First-principles data

Formula & Space group & Case & Functional & Result & observed \\
\hline
ordered Ga₀.₇₅Al₀.₂₅As & R3m & - & r2SCAN & computed smallest direct gap 1.194 eV & Ga0.75Al0.25As (alloy, F-43m): band gap 1.81 eV (film, 300 K, direct, reflectivity) \\
ordered Sc₀.₅In₀.₅N & R3m & under uniaxial strain of +2.25% in the [112̄0] direction, other dimensions fixed & PBEsol & strain energy 4.901 meV atom⁻¹; σ (uniaxial, tension positive) 4.973 GPa & - \\
PtAsBr & P3m1 & sheet, 3 layers & PBE+D3(BJ) & cleavage energy 0.50 J m-2 & - \\
cubic antiperovskite K₃BrO & - & at the lattice parameters of K₃AuO & GW (G0W0 from PBE) & computed smallest direct gap 2.015 eV & - \\
alpha-MoO3 & Pnma & - & r²SCAN+rVV10 & ε_s 15.5 & static permittivity 17 (at 1 kHz) \\
InGa₅B₂O₁₂ & Pmn2₁ & - & r2SCAN & computed band gap E_g 3.35 eV & - \\
ScAuSi & F-43m & - & PBEsol & lowest ω_opt(Γ) (< 0 if imaginary) 220.1 cm^-1; lattice thermal conductivity at 300 K, averaged over x, y and z 13.27 W/(m·K); directionally averaged lattice thermal conductivity at 300 K without isotope scattering 13.37 W/(m·K) & - \\
AlBN₂ & - & nanosheet & LAK & computed band gap E_g 3.68 eV & - \\
rhombohedral Al4C3 & R-3m & +2.25% uniaxial strain along [0001], other dimensions held & LDA & computed smallest direct gap 1.985 eV & - \\
AlTiO₃ & Pnma & - & r²SCAN+U & volume per atom 9.0 Å³/atom & - \\
Zr₃CN₂ & P3̄m1 & - & r2SCAN & density of states N(E) averaged over approximately E_F ± 0.2 eV 0.288 states/eV per atom & - \\
iron monosilicide (FeSi) & Pnma & - & r2SCAN & formation energy -0.18 eV/atom & FeSi (P213): formation enthalpy -76.9 kJ/mol, or -0.399 eV/atom (298 K) \\